PtCuSb [Cmce]; r2SCAN; atomic volume 17.6 Å^3/atom
PdPtCu3 [C2/m]; r2SCAN; Drude plasma energy ħΩ_p 5.52 eV; RMS Fermi velocity 6.08 ×10⁵ m/s; resistivity–mean free path product (ρλ) 10.8 ×10⁻¹⁶ Ω m²; ωp,min 4.99 eV; maximum plasma frequency 5.97 eV; resistivity scaling figure of merit ρλ for the best axis 10.0 ×10⁻¹⁶ Ω m²
BaSrCa2Pt [P2/m]; r2SCAN; average DOS within approximately ±0.4 eV of the Fermi level 0.767 states/eV per atom
BaRu(BO3)2 [R-3c]; r2SCAN; net magnetic moment μ 0.00 μB/atom
MnMoS4 [P-6m2]; HSE06; calculated smallest direct gap 1.24 eV
KHoS2 [R-3m]; r2SCAN+rVV10; splitting of the top two valence bands 0.00 eV
Hf3TiC2S2 [P-3m1], +2.4% biaxial strain in the (0001) plane; r2SCAN (remark: doubtful: the average over energy may be far from the value at the Fermi level itself, and can even change the other way); average DOS within approximately ±0.4 eV of the Fermi level 0.238 states/eV per atom
Ca2Pd2CoNiP4 [C222]; r2SCAN; a 5.674 Å; lattice parameter b 9.583 Å; c 5.681 Å; ρ 5.747 g/cm^3; mean NN distance 2.458 Å
SrZnCoF6 [P-31c], at 300 K; r2SCAN+U; intragrain lattice thermal conductivity along a for a grain size of 100 nm 2.9 W m⁻¹ K⁻¹; single-grain lattice thermal conductivity κl (b axis, 100 nm grain) 2.9 W m⁻¹ K⁻¹; single-grain lattice thermal conductivity κl (c axis, 100 nm grain) 2.3 W m⁻¹ K⁻¹
TaO(AsO4) [Cmc2_1]; DD-r2SCANH with spin-orbit coupling; calculated band gap Eg 6.50 eV
La2Ni4Ge3P [P-4m2]; r2SCAN; 4s-projected electron count per Ge site in the occupied bands 1.4; occupied Ge 4s band centre relative to EF -8.89 eV; 4p-projected electron count per Ge site in the occupied bands 3.0; occupied Ge 4p band centre relative to EF -3.13 eV; 3p-projected electron count per P site in the occupied bands 3.6; occupied P 3p band centre relative to EF -4.25 eV
CsRuIO6 [P312]; r2SCAN shifted to the HSE06 gap; calculated absorption threshold measured from the band-gap energy 0.07 eV; direct absorption edge (α = 10 μm⁻¹) 2.05 eV; ideal solar cell efficiency for a 0.5 μm thick absorber with direct absorption only 20.1 %